DFT results

Task: estimate the r²SCAN result for CrNi9Sn2 in P4/mmm.
Answer: states at the Fermi level 0.67 per eV per atom

Q: What does r²SCAN give for PbRhPuO6 in P-31c?
A: The mean electron mass is 7.10 electron masses.

Q: What does r²SCAN give for SrMgGe2O6 in C2/c?
A: The mean Bader charge (Sr) is 1.64 e, the mean Bader charge (Mg) is 1.75 e, the mean Bader charge (Ge) is 2.50 e and the mean Bader charge (O) is -1.40 e.

Q: What does r²SCAN give for TiNb2Te4 in C2/m?
A: The bulk modulus is 68 GPa.

In experiments on Al on BN (cubic), the work of adhesion is 0.943 J/m² (polycrystal, liquid metal, high pressure high temperature contact, from solidified droplets, wetting angle).
Task: estimate the r2SCAN+rVV10 result for Al(001)/BN(0001) (layered boron nitride structure) (remark: this method failed its lab check).
Answer: work of separation 0.30 J/m², work of adhesion (at most twice the metal's surface energy) 0.30 J/m² and contact angle 139 degrees

Task: estimate the PBEsol result for BaIr2B2 in I4/mmm.
Answer: energy of formation -0.47 eV per atom

Task: estimate the r2SCAN + spin-orbit coupling result for electrons in LaAlGe in I41md (remark: The undoped crystal's own electrons and holes change the coefficient by 10 μV/K or more up to 10²⁰ per cm³ at 300 K, up to 10²¹ at 600 K and up to 10²¹ at 900 K, and the second set's often at heavier doping and lower temperature too. Those values, of which some even have their sign reversed, hang on the overlap, and on giving electrons and holes the same relaxation time. r2SCAN can close a real gap. HSE06 gives these bands no gap).
Answer: highest power factor over relaxation time (300 K) 22 ×10¹⁰ W/(m K² s), highest power factor over relaxation time (600 K) 49 ×10¹⁰ W/(m K² s) and highest power factor over relaxation time (900 K) 53 ×10¹⁰ W/(m K² s)

Task: estimate the r²SCAN result for V2GaN in P6_3/mmc.
Answer: largest spin moment within a sphere 0.81 μB

Q: What does HSE06 give for BeInAlS4 in I-4?
A: The calculated band gap is 3.43 eV.

Q: What does HLE17 give for TaTi2O6 in P312?
A: The net moment is 0.11 μB per atom.

Task: estimate the r2SCAN+rVV10 result for a (001)-oriented KBaNbS4 surface in Pnma (remark: about 0.5 eV more on a face of like energy).
Answer: surface semilocal electron affinity 2.60 eV and surface semilocal ionisation energy 4.98 eV

Task: estimate the HSE06 + spin-orbit coupling result for ordered Sn0.8Ge0.2Te in I4.
Answer: undoped Seebeck coefficient with scattering by density of states (300 K) 240 μV/K, undoped Seebeck coefficient with scattering by density of states (600 K) 113 μV/K and undoped Seebeck coefficient with scattering by density of states (900 K) 75 μV/K

Q: What does HSE06 give for LaCeBr6 in P-6?
A: The calculated band gap is 4.32 eV.

Task: estimate the r2SCAN+rVV10 result for Sr4PbSe5 in I4/m.
Answer: electron mass (along c) 0.087 m_e

Q: What does PBEsol give for Hg2TiSe2S2 in Fmm2?
A: The lowest optical phonon at the zone centre (negative if imaginary) is 22.13 cm⁻¹.

Q: What does r2SCAN with HSE06 band edges give for interstitial H (H_i) in 3R beta-copper thiocyanate?
A: The zero phonon line (electron capture at charge 0) is 2.32 eV, the relaxation energy (electron capture at charge 0) is 0.36 eV, the mean phonon energy (electron capture at charge 0) is 89 meV, the classical barrier to nonradiative capture (electron capture at charge 0) is 2.69 eV, the emission peak if radiative (electron capture at charge 0) is 1.96 eV and the emission width at 300 K (electron capture at charge 0) is 0.43 eV.

Task: estimate the r²SCAN result for Sr3AlO in Pm-3m.
Answer: energy of formation -1.27 eV per atom

Task: estimate the r²SCAN result for 2H-gold.
Answer: lowest optical phonon at the zone centre (negative if imaginary) 33.74 cm⁻¹

Task: estimate the r2SCAN+U result for ZnNi2O4 in P1.
Answer: energy above hull 23 meV/atom and density 5.93 g/cm³

Task: estimate the HSE06 result for an O interstitial (O_i) in amorphous Si33.33O66.67 (mean over sites, Fermi level at the valence band's top, against O2 molecules) (remark: this method failed its lab check; a learned potential made the glass; HSE06 spreads holes too much in silica).
Answer: formation energy (charge +1) 0.17 eV, formation energy (charge 0) 1.21 eV, formation energy (charge -1) 5.39 eV and formation energy (charge -2) 9.94 eV

Task: estimate the r²SCAN result for HfVW in Imma.
Answer: interband ε2 (3 eV) 19 and interband ε2 (5 eV) 10

Q: What does r²SCAN give for V2ReRu in P4/mmm?
A: The colour CIELAB (L*) is 81, the colour CIELAB (a*) is 1, the colour CIELAB (b*) is 0.00 and the colour CIELAB (C*) is 1.

Task: estimate the r2SCAN+rVV10 result for ZrC(100) grown on MnSe(100) (remark: this method failed a lab check: work of separation).
Answer: work of separation 0.83 J/m²

Task: estimate the r²SCAN result for Nb4GaC3 in P6_3/mmc.
Answer: energy of formation -0.66 eV per atom